Computed values

[r2SCAN+rVV10] F-43m InP(110) on Ia-3 La2O3(110): work of separation = 1.24 J/m², shortest distance across = 2.14 Å, interface dipole = 2.89 eV
[r2SCAN with HSE06 band edges] Ba2MgB6O12 (No. 148), Cr_Mg, at the chemical potential limit most favorable to the defect (remark: further charges may be stable): formation energy with Fermi level at valence band top (charge +3) = -3.74 eV, formation energy with Fermi level at valence band top (charge +2) = -4.64 eV, formation energy with Fermi level at valence band top (charge +1) = -3.73 eV, formation energy with Fermi level at valence band top (charge 0) = 1.09 eV, formation energy with Fermi level at valence band top (charge -1) = 7.76 eV, formation energy with Fermi level at valence band top (charge -2) = 14.03 eV
[r2SCAN] HfZr3Pd4 (Pm): field gradient Vzz (Hf) = 13.2 ×10²¹ V/m², field gradient's asymmetry (Hf) = 0.84, quadrupole coupling size (Hf) = 1072 MHz, highest NQR line (Hf) = 212 MHz
[r2SCAN] Sr2CaMg (No. 139): shear modulus = 9.3 GPa, Young's modulus = 23.5 GPa, Poisson ratio = 0.26, density = 2.28 g/cm³, hydrostatic bulk modulus = 16.5 GPa, universal anisotropy index = 1.1
[r2SCAN] Ca2Cu4AgGe3 (No. 115): absorption of a small sphere in water (400 to 700 nm) = 26 μm²/μm³, absorption of a small sphere in water (700 to 1350 nm) = 5.9 μm²/μm³
[r2SCAN] PrAlSi2 (P-3m1) (remark: metallic, and in good metals electrons carry most of the heat): bulk over shear modulus = 1.96, longitudinal sound speed = 5.56 km/s, transverse sound speed = 3.07 km/s, mean sound speed = 3.42 km/s, Debye temperature = 368 K, minimum lattice thermal conductivity = 0.85 W/(m K)
[r2SCAN+U] V0.75Sn0.25O2 (Pmma), random alloy (remark: The cell didn't keep the structure that is given, since the atoms of one kind of site moved 0.18 Å together, so its values are those of a distorted form): mean sizes of spin moments in atomic spheres (V) = 0.83 μB
[r2SCAN shifted to the HSE06 gap + spin-orbit coupling] Ag3BiSe3 (No. 148): refractive index at long wavelengths = 4.01, electronic permittivity = 16.1, refractive index at 589 nm = 3.59, birefringence at long wavelengths = 0.170, birefringence at 589 nm = 0.716, onset of direct absorption at 1 per μm = 1.22 eV
[r2SCAN] B2 RhBe: colour CIELAB (L*) = 82, colour CIELAB (a*) = 7, colour CIELAB (b*) = 24, colour CIELAB (C*) = 25
[r2SCAN+rVV10] Ca(SH)Br (P63mc): mean Bader basin volume (Ca) = 13.9 Å³, mean Bader basin volume (H) = 6.8 Å³, mean Bader basin volume (S) = 34.1 Å³, mean Bader basin volume (Br) = 41.5 Å³
[r2SCAN] FeCoIrZn (No. 216): colour CIELAB (L*) = 84, colour CIELAB (a*) = -5, colour CIELAB (b*) = 4, colour CIELAB (C*) = 7
[r2SCAN] BaBPO5 (No. 152), absolute temperature 600 K: median speed (heat carriers along the best direction) = 2.7 km/s, median lifetime (heat carriers along the best direction) = 0.54 ps
[r2SCAN+rVV10 with HSE06 band edges] R-3 TiNb3O6(11-20) on C2/c BiVO4(11-1): valence offset (film less substrate) = 1.75 eV, conduction offset (film less substrate) = -0.0395 eV
[RPA+ on HSE06's orbitals] ZnTe, gold hopping between interstitial positions, q = -1 (remark: this method missed its lab check): migration barrier (in all three dimensions) = 0.49 eV
[PBEsol] B3N2P (I-4m2): volume = 7.6 Å³/atom
[r2SCAN] Ta2VGeSi5 (No. 5): mean distance from the V site to its 10 nearest neighbours = 2.656 Å